Calculated properties

B3Ca4LiN6 [#229] by r2SCAN meta-GGA → C11 176 GPa, C12 49.5 GPa, C44 46.5 GPa
Ca4Cu4Si3 [#63] by r2SCAN meta-GGA → C11 143 GPa, C12 34.9 GPa, C13 40.7 GPa, C22 94.5 GPa, C23 47.2 GPa, C33 126 GPa